orthorhombic intermetallic Ba2Rh2Zn in Immm, No. 71 | PET-MAD-S 1.6 (machine-learned potential) | volume of the unit cell (Z = 2) 242.6 Å³
monoclinic AsSc6Se5 in C2/m, No. 12 | r²SCAN | conventional cell volume 493.4 Å³ | number of atoms in the cell 24
tetragonal Ag2NaO4Sb in P4122, No. 91 | r²SCAN | unit-cell volume 433.9 Å³ | number of formula units Z 4 | volume per atom 13.56 Å³
orthorhombic AsCuPbS3 in Pmn21, No. 31 | revPBE+D3 | unit-cell volume 510.5 Å³ | number of atoms in the cell 24 | volume per atom 21.27 Å³
monoclinic TcC4H6S4 in C2/m, No. 12 | r2SCAN+rVV10 | unit-cell volume (Z = 4) 772.8 Å³
orthorhombic intermetallic Mn2FeSn in Ama2, No. 40 | GGA-PBEsol | volume of the conventional unit cell 211.3 Å³ | number of atoms in the cell 16 | volume per atom 13.20 Å³
trigonal intermetallic Hf3V6MnAl2 in P3m1, No. 156 | r²SCAN | cell volume V 197.0 Å³ | number of atoms in the cell 12
MgZnCl4 in P-4m2 | DFT-LDA | unit-cell volume 132.0 Å³ | number of formula units Z 1
cubic intermetallic Ti6Rh7Ga16 in Fm-3m, No. 225 | r²SCAN | unit-cell volume (Z = 4) 1759 Å³
tetragonal Ba2O2TeZn in P4/mmm, No. 123 | r²SCAN | cell volume V 133.4 Å³ | number of formula units Z 1 | volume per atom 22.23 Å³
tetragonal copper aluminum bromide (CuAlBr4) in I-4, No. 82 | PBEsol0 | conventional cell volume (12 atoms) 345.1 Å³
K4Nb2S11 in Pca21 | revPBE+D3 | cell volume V 1695 Å³ | number of atoms in the cell 68